Computed values

According to DFT-r2SCAN, rhombohedral ZnIn2SnO6 (R3, No. 146) has a W_adh with Ag(111) (DFT, r²SCAN) of 0.83 J m-2. According to DFT-r2SCAN, hexagonal YHf2Zn6 (P6/mmm, No. 191) (remark: metallic, and in good metals electrons carry most of the heat) has a K/G of 1.54, a longitudinal wave velocity of 4.68 km/s, a shear sound velocity of 2.76 km/s, a vm of 3.06 km/s, a θ_Debye of 351 K and a κph,min of 0.84 W m⁻¹ K⁻¹. According to DFT-r2SCAN, hexagonal SnTa3S6 (P63/mcm, No. 193) has a vF,rms of 0.43 ×10⁶ m/s, a ħω_ln of 16 meV, an α²F(ω)/ω-weighted RMS phonon energy of 21 meV, an electron-phonon coupling constant λ times mean square phonon energy of 160 meV², a median phonon energy weighted by α²F(ω)/ω of 14 meV and an energy of the highest-frequency phonon mode of 47 meV. At the r2SCAN+U level, trigonal KNaNpBr6 (P-31c, No. 163) shows a normalized first moment of the occupied Br 4p projected density of states about the VBM of -1.14 eV. At the r2SCAN+U level, triclinic Na3CoO3 (P-1, No. 2) shows an rms displacement of O along the a axis at 298 K of 0.104 Å, an rms displacement of O along the b axis at 298 K of 0.105 Å and an rms thermal displacement of O atoms parallel to c at 298 K of 0.100 Å. At the DFT-r2SCAN level, tetragonal Ti5NbSb2 (P-4m2, No. 115) shows an interband ε2 averaged over 800–2500 nm of 44. According to DFT-r2SCAN, hexagonal La6PtSn2 (P-62m, No. 189) has an electron occupation of the 5d subshell per lanthanum atom of 2.2, a DOS-weighted average of E − EF over occupied La 5d states of -1.44 eV, an electron occupation of the 4f subshell per lanthanum atom of 0.1, a DOS-weighted average of E − EF over occupied La 4f states of -1.20 eV, an electron occupation of the 5d subshell per platinum atom of 8.8 and a DOS-weighted average of E − EF over occupied Pt 5d states of -3.48 eV. According to DFT-r2SCAN, orthorhombic Zr4BN (Imma, No. 74) has an E_form of -0.91 eV/atom. At the DFT-r2SCAN level, trigonal SrMg2P2 (P-3m1, No. 164) shows a shear modulus of 44.8 GPa, an elastic modulus of 107 GPa, a negative ratio of transverse to axial strain of 0.19, a ρ of 2.83 g cm⁻³, a bulk modulus of elasticity of 58.2 GPa and a universal anisotropy factor AU of 0.05. At the HSE06+BSE level, monoclinic Ca4Cl5F3 (Pm, No. 6) shows a binding energy Eb of the lowest-energy direct exciton of 0.865 eV, a lowest optically allowed excitonic transition energy of 5.686 eV and a n at 589 nm including e–h interaction of 1.815. According to DFT-r2SCAN, a (112)-oriented surface of tetragonal Ta2W3Si10 (I4/mmm, No. 139) has a γ_surf of 2.51 J m-2. According to DFT-r2SCAN, a (10-10)-oriented surface of hexagonal vanadium monoxide (P63/mmc, No. 194) has a surface ionization potential (IP) of 3.97 eV. According to r2SCAN+rVV10, C9H14N4O (P-1) has a splitting of the top two valence bands of 0.01 eV. According to DFT-r2SCAN, a neutral Ge monovacancy (V_Ge) (site 8 of 9) in rhombohedral SnGe9Si6 (R3m, No. 160) (supercell of 48 atoms) has a computed gap between the highest occupied and lowest unoccupied levels of 0.000 eV. According to DFT (LDA), a (010)-oriented surface of orthorhombic Al5PAsSb3 (Imm2, No. 44) (8.4 Å thin film) has a surface ionization potential (IP) of 5.02 eV. At the DFT-r2SCAN level, V3PtC (Pm-3m) shows a wavelength of the dip in reflectivity of 510 nm and a reflectivity at the dip of 50 %. According to r2SCAN shifted to the HSE06 gap, Sr2YTaO6 (I4/m) has an E_onset (direct absorption, α = 1/μm) of 5.62 eV, a computed blueshift of the absorption onset from the bandgap of 0.15 eV, an E_onset (direct absorption, α = 10/μm) of 5.86 eV, a direct optical absorption coefficient α at λ = 589 nm of 0.00 per μm and a limiting efficiency of a 0.5-micrometre-thick solar cell based on the direct absorption spectrum of 0.0 %. According to r2SCAN with HSE06 band edges, an As monovacancy (V_As) in chalcopyrite BeSiAs2 has a number of unpaired electrons in the +1 charge state of 0.00, a number of unpaired electrons in the 0 charge state of 1 and a number of unpaired electrons in the -1 charge state of 0.00. At the r2SCAN+rVV10 level, a-Bi0.67W0.33O1.995 (remark: a learned potential made the glass; the cells have voids) shows a mass density of 7.53 g cm⁻³. According to r2SCAN+rVV10 with HSE06 band edges, β-DyH2 (110)/cubic Lu2Ti2O7 (110) (remark: this method failed a lab check: a barrier's change between two metals on one substrate; 4f levels left out) has a Schottky barrier Φn of 0.40 eV and a Schottky barrier Φp of 3.87 eV. At the DFT-r2SCAN level, tetragonal SrHg2F8 (I422, No. 97) shows an atomic volume of 16.6 Å3/atom. At the DFT-HSE06 level, monoclinic Zn4TeSSe2 (Cm, No. 8) shows a computed VBM–CBM gap of 1.92 eV. According to DFT-HSE06, K3NdSi2O7 (P63/mcm) (remark: 4f levels left out) has a computed VBM–CBM gap of 5.12 eV. According to DFT-r2SCAN, tetragonal Fe3Au4 (I4/mmm, No. 139) has a computed VBM–CBM gap of 0.00 eV. At the DFT-r2SCAN level, orthorhombic CaIr2B2 (Fddd, No. 70) shows a principal EFG component Vzz at the Ca site of 2.90 ×10²¹ V/m², an asymmetry parameter of the electric field gradient at Ca of 0.18, a magnitude of CQ(Ca) of 2.86 MHz, a highest-frequency Ca NQR line of 0.612 MHz, a principal EFG component Vzz at the B site of -1.35 ×10²¹ V/m² and an asymmetry parameter of the electric field gradient at B of 0.96. According to DFT-r2SCAN, tetragonal Ti4CrMn5 (P4/mmm, No. 123) has a resistivity–mean free path product along the worst axis of 14.1 ×10⁻¹⁶ Ω m² and a current spin polarization of -14 %. At the DFT-r2SCAN level, breathing pyrochlore CuGaCr4S8 shows an energy offset ΔE to the next same-spin valence band of 0.00 eV. At the DFT-r2SCAN level, tetragonal YTi4Rh5 (P4/mmm, No. 123) shows a plasma frequency ωp of 3.75 eV, an rms band velocity at the Fermi level of 3.27 ×10⁵ m/s, a λ × ρ0 of 12.2 ×10⁻¹⁶ Ω m², a lowest plasma frequency ωp of 1.51 eV, a largest principal value of ωp of 4.47 eV and a product of bulk resistivity and mean free path (ρ0λ) along the optimal axis of 8.66 ×10⁻¹⁶ Ω m². According to the study of doping limits (r2SCAN, against HSE06's band edges), orthorhombic Ga2AlN3 (Imm2, No. 44) has an n-type dopability limit below the conduction-band minimum (CBM) of -0.989 eV and a p-type doping limit above the VBM of 0.20 eV. At the r2SCAN with spin–orbit coupling level, electron carriers in orthorhombic CdBe2Se3 (Fdd2, No. 43) shows a Seebeck coefficient α for a doping density of 1e+18/cm³ at 300 K of -310 μV K⁻¹, a Seebeck coefficient α for a doping density of 1e+19/cm³ at 300 K of -141 μV K⁻¹ and a Seebeck coefficient α for a doping density of 1e+20/cm³ at 300 K of -63 μV K⁻¹. At the r2SCAN+rVV10 level, tetragonal MgHg2ZnTe4 (I-4, No. 82) shows a r2SCAN phonon thermal conductivity in the a direction at 300 K from Boltzmann transport theory of 0.85 W m⁻¹ K⁻¹, a κ_lat,b (300 K, BTE, r2SCAN) of 0.85 W m⁻¹ K⁻¹, a lattice thermal conductivity along [001] at 300 K obtained by solving the BTE with r2SCAN force constants of 0.82 W m⁻¹ K⁻¹, a phonon MFP at 50% of cumulative κL at 300 K from the Boltzmann transport equation with r2SCAN of 50.5 nm, an average LTC at 300 K excluding isotope scattering, from r2SCAN Boltzmann transport calculations of 0.85 W m⁻¹ K⁻¹ and a fractional four-phonon contribution to the inverse lifetime of heat-carrying phonons at 300 K from Boltzmann transport theory at the r2SCAN level of 33.0 %. At the r2SCAN+rVV10 level, monoclinic LiTa3O8 (P21/c, No. 14) shows a shear modulus of 73 GPa and an elastic modulus of 183 GPa.